Simulation summary

Na₄FeO₅ (space group P-1, No. 2) (element: Na) was studied in r2SCAN+U, where its binding energy averaged over all Na atoms in the crystal equals 3.13 eV per atom, its mean deinsertion voltage from the starting composition to the Na-free host equals 3.13 V, its relative volume increase over the lattice with all sodium extracted equals 61.0 % and its energy above competing phases after complete Na removal equals 396 meV atom⁻¹.